Calculations on WSeS (P-3m1) with r²SCAN+D4 yield a total magnetic moment of 0.00 μB per formula unit.
With PBE, we obtain for V5W7Os4 (P2) a magnetic moment per formula unit of 0.00 μB.
Calculations on WMn2Ni (P4/mmm) with r²SCAN-L (remark: another spin order may be lower) yield a magnetic moment of 1.98 μB per formula unit.
Calculations on Na3Mo2Cl9 (R32) with PBE yield a net magnetic moment of 0.00 μB/formula unit.
Calculations on cubic MnZrF6 with PBEsol+U (remark: other calculations of this phase find no net moment) yield a net magnetic moment of 5.00 μB per formula unit.
With WC, we obtain for Rh2CoAs (I4/mmm) (remark: another spin order may be lower) a total spin moment per formula unit of 2.04 μB.
With r²SCAN+rVV10, we obtain for LiGa(BO3)(OH)·H2O (Cc) a magnetic moment per formula unit of 0.00 μB.
With HSE06, we obtain for CaLaMn4As4 (P4/mmm) (remark: another spin order may be lower) a magnetic moment of 18.28 μB/formula unit.
Calculations on VCu7 (Fm-3m) with r2SCAN (remark: another spin order may be lower) yield a net moment per formula unit of 3.05 μB.
With r²SCAN+rVV10, we obtain for MnOCl (Pmmn) (remark: the magnetic order is undecided) a magnetic moment of 4.00 μB per formula unit.
Calculations on KNiF4 (Pbam) with r²SCAN+rVV10 (remark: the magnetic order is undecided) yield a total magnetic moment of 1.00 μB per formula unit.
With r2SCAN, we obtain for Nd3SrN (Pm-3m) (remark: doubtful: the run may have ended in a false, metastable or unconverged electronic or spin state; another spin order may be lower) a magnetic moment of 12.94 μB/formula unit.
Calculations on Er2Rh3Zn (P-3m1) with PBEsol (remark: 4f moments left out) yield a total magnetic moment of 0.00 μB/formula unit.
Calculations on La2FeCo3As2N2 (Cm) with PBEsol (remark: another spin order may be lower) yield a total magnetic moment of 2.31 μB per formula unit.
Calculations on K2Li4S3 (I4/mmm) with r²SCAN+rVV10 yield a magnetic moment of 0.00 μB/formula unit.
Calculations on betaII-Li2FeSiO4 with r²SCAN+U yield a magnetic moment per formula unit of 0.00 μB.
With HSE06, we obtain for Sr7Cu8PdO16 (C2/m) (remark: the magnetic order is undecided) a magnetic moment per formula unit of 2.00 μB.
Calculations on CaIr6Si4 (P-6m2) with r2SCAN yield a total magnetic moment per formula unit of 0.00 μB.
Calculations on CaTi2Rh3 (P4/mmm) with r2SCAN yield a total magnetic moment of 0.00 μB/formula unit.
Calculations on W2VTaS8 (Imm2) with HSEsol (remark: another spin order may be lower) yield a total magnetic moment per formula unit of 1.95 μB.
With r2SCAN, we obtain for SrCa2LaNiFeNb2O12 (Cc) a magnetic moment of 0.00 μB per formula unit.
Calculations on Fe2CoPtNi2 (P4mm) with PBEsol (remark: another spin order may be lower) yield a net magnetic moment of 8.58 μB per formula unit.
With r2SCAN, we obtain for KGaAl6 (R-3m) a magnetic moment per formula unit of 0.00 μB.
Calculations on MnNi4Ge6 (I-42m) with r2SCAN (remark: another spin order may be lower) yield a magnetic moment per formula unit of 4.44 μB.